DFT results

According to DFT (r2SCAN), As2BeK4 (R-3m) has a conventional cell volume (hexagonal axes) of 721.1 Å³ and a number of formula units Z of 3.
According to DFT-LDA, AuBaAs (P-6m2) has a conventional cell volume of 78.27 Å³ and a number of formula units Z of 1.
According to DFT (PBEsol), Cu2MgSe2 (R-3m) has a conventional cell volume (hexagonal axes, Z = 3) of 264.7 Å³.
At the AM05 level, GaRe5 (Cmmm) shows a conventional cell volume of 173.2 Å³ and a number of atoms in the cell of 12.
At the DFT (r2SCAN) level, Nb4S8Ti (R3m) shows a conventional cell volume (hexagonal axes, Z = 3) of 702.8 Å³ and a volume per atom of 18.02 Å³.
According to DFT (PBEsol), Ag2K2S4Th (C2/m) has a conventional cell volume (18 atoms) of 436.7 Å³ and a volume per atom of 24.26 Å³.
At the B3LYP level, BeCaCd11O24Zn11 (P1) shows a conventional cell volume (48 atoms) of 682.1 Å³.
At the hybrid DFT (HSE06) level, HKNaP (P3m1) shows a conventional cell volume (4 atoms) of 92.90 Å³.
At the hybrid DFT (HSE06) level, O12Re3Y (P6_3/m) shows a conventional cell volume (Z = 2) of 552.3 Å³.
At the r²SCAN+U level, Ni2Rh2O5 (C2/m) shows a conventional cell volume (72 atoms) of 747.4 Å³ and a volume per atom of 10.38 Å³.
According to r²SCANh, half-Heusler BiErPd has a conventional cell volume of 289.9 Å³, a number of atoms in the cell of 12 and a volume per atom of 24.16 Å³.
According to DFT (PBE), BaAlSiH (P3m1) has a conventional cell volume of 84.39 Å³ and a number of atoms in the cell of 4.